| formula | symmetry | case | method | remark | result |
|---|---|---|---|---|---|
| monoclinic Tl2Co3RuF12 | #12 | - | r2SCAN+U | - | mean atomic spin moment of ruthenium including its induced spin density 2 Bohr magnetons |
| rhombohedral AlBP2 | #160 | at 3 gigapascals | PBEsol on HSE06 bands with spin–orbit coupling | doubtful | electron mobility averaged over all directions at 300 K 552.3 cm²/(V s); μe,ab (300 K) 474.7 cm²/(V s); 300 K electron mobility along the crystallographic c-axis 707.6 cm²/(V s); hole mobility μh at 300 K (averaged over directions) 332.1 cm²/(V s); hole mobility in the ab plane at 300 K 445.7 cm²/(V s); hole mobility μh along [001] at 300 K 104.8 cm²/(V s) |
| orthorhombic MgPd2Si2 | #63 | - | r²SCAN | - | formation energy per atom -0.52 eV/atom |
| cubic Pr12Ni6Sb | #204 | - | r²SCAN | - | V/N 27.4 Å³/atom |
| cubic ScHfPt6 | #225 | - | r²SCAN | - | V/N 15.9 Å³/atom |
| hexagonal Pb5V3O12F | #176 | - | HSE06 | - | calculated smallest valence-to-conduction band separation at the same k-point 4.25 eV; calculated band gap with SOC 3.88 eV; calculated smallest direct gap including spin–orbit coupling (SOC) 4.09 eV |
| hexagonal Hf6CuBi2 | #189 | - | r²SCAN | - | unscreened Drude plasma energy 2.96 eV; smallest principal Drude plasma energy ħω_p 1.67 eV; lowest plasmon frequency 17.55 eV; fraction of incident sunlight absorbed by an opaque specimen 48 %; daylight transmittance of a 10 nm film 25 %; hyperbolic bandwidth 0.00 eV |
| tetragonal InSn2Se4 | #122 | - | r2SCAN+rVV10 | - | maximum ρλ over the transport axes 50.4 ×10⁻¹⁶ Ω m² |
| monoclinic Na3NpO4(O2) | #14 | - | HSE06 | - | calculated smallest valence-to-conduction band separation at the same k-point 2.56 eV; calculated band gap with SOC 2.30 eV; calculated smallest direct gap including spin–orbit coupling (SOC) 2.35 eV |
| BaMnSi2S6 | C2/c | - | r²SCAN | - | ΔE_hull 73 meV/atom; E_coh 4.41 eV/atom; density ρ 3.23 g cm⁻³ |
| tetragonal NbMnCo2 | #123 | - | r2SCAN with spin–orbit coupling | - | total spin magnetisation (μ₀M_spin) 1.29 T |
| Sc4P3 | R-3m | - | r²SCAN | - | interband imaginary permittivity ε″ at 0.5 eV 19; interband imaginary permittivity ε″ at 0.75 eV 27; interband imaginary permittivity ε″ at 1 eV 30; interband imaginary permittivity ε″ at 1.25 eV 21; interband imaginary permittivity ε″ at 1.5 eV 17; interband imaginary permittivity ε″ at 2 eV 6.3 |
| Y4Sb3Se | Cmmm | - | r2SCAN+rVV10 | - | V/N 28.1 Å³/atom |
| hexagonal Nd2Ni12P7 | #174 | - | r²SCAN | - | perceptual lightness L* 73; CIELAB red-green coordinate a* 2; CIELAB yellow-blue coordinate b* 6; C* (CIELAB color) 7 |
| monoclinic NaCuScCl5 | #15 | - | r²SCAN | - | mean net atomic charge of Na from Bader analysis 0.91 e; mean net atomic charge of Cu from Bader analysis 0.70 e; mean net atomic charge of Sc from Bader analysis 2.00 e; mean net atomic charge of Cl from Bader analysis -0.72 e |
| rhombohedral SrNi6Al12 | #166 | - | r²SCAN | - | formation energy per atom -0.46 eV/atom |